Computed values

* SnCoO2 (Pmmm): RPBE magnetic moment per formula unit 0.00 μB
* YCo2AsN (Cmcm): r²SCAN magnetic moment per formula unit 0.00 μB
* VAu6Zn (P4/mmm): LDA magnetic moment per formula unit 0.00 μB
* CrTa3O6 (P63/mcm): PBE magnetic moment per formula unit 0.00 μB
* Nb3Rh2As2 (Pbam): r²SCAN+rVV10 magnetic moment per formula unit 0.00 μB
* Y3Hf4N8 (R-3m): r²SCAN magnetic moment per formula unit 0.00 μB
* PdNi (Pm-3m): LDA (remark: another spin order may be lower) magnetic moment per formula unit 0.71 μB
* Ti2NbC2 (C2/c): r²SCAN magnetic moment per formula unit 0.00 μB
* Mn5O8 (C2/m): HSE06 magnetic moment per formula unit 0.00 μB
* Li11Ti5O16 (P-1): r²SCAN magnetic moment per formula unit 0.00 μB
* AuFeIBr3 (P1): PBEsol magnetic moment per formula unit 0.00 μB
* NaVWO6 (Cm): PBEsol magnetic moment per formula unit 0.00 μB
* cesium tellurium iodide (Cs2TeI6) (Fm-3m): r²SCAN+rVV10 magnetic moment per formula unit 0.00 μB
* Fe3Pt6MnNi2 (C2/m): HLE17 (remark: not the ground state) magnetic moment per formula unit 17.22 μB
* MgCoB (P4/nmm): r²SCAN+rVV10 magnetic moment per formula unit 0.00 μB
* AgZrNSe (Pmn21): r²SCAN magnetic moment per formula unit 0.00 μB
* BaAg2OsCl8 (P-1): r²SCAN+rVV10 magnetic moment per formula unit 0.00 μB
* Ba2IrNiO6 (Fm-3m): vdW-DF-C09 (remark: other calculations of this phase find no net moment) magnetic moment per formula unit 4.86 μB
* VNbO4 (Cmmm): optB88-vdW (remark: other calculations of this phase find no net moment) magnetic moment per formula unit 1.83 μB
* Cu2MoBr6 (R-3): r²SCAN+rVV10 magnetic moment per formula unit 2.00 μB
* corundum-type rhodium(III) oxide: HSEsol magnetic moment per formula unit 0.00 μB
* TiIrGa (Pnma): PBE magnetic moment per formula unit 0.00 μB
* Cu16Cd8Si7CSe24S8 (Cm): r²SCANh magnetic moment per formula unit 0.00 μB
* Rb2YbCuCl6 (Fm-3m): r²SCAN+rVV10 magnetic moment per formula unit 1.0 μB
* BaFe4O6 (C2/m): PBE+U magnetic moment per formula unit 0.00 μB
* Cu2In2TeS3 (C2): HSE06 magnetic moment per formula unit 0.00 μB
* Bi4Ru6O19 (P1): r²SCAN magnetic moment per formula unit 0.00 μB
* K2BaSnS4 (Cm): r²SCAN+rVV10 magnetic moment per formula unit 0.00 μB
* Fe4Al3 (I4/mmm): MS-PBEl (remark: other calculations of this phase find no net moment) magnetic moment per formula unit 8.90 μB
* Ba4Nb9O16 (I4/mmm): r²SCAN magnetic moment per formula unit 0.00 μB
* nickel metavanadate (NiV2O6) (Pmma): r²SCAN+U (remark: the magnetic order is undecided) magnetic moment per formula unit 2.00 μB
* NiV2Se4 (C2/m): r²SCAN+rVV10 magnetic moment per formula unit 0.00 μB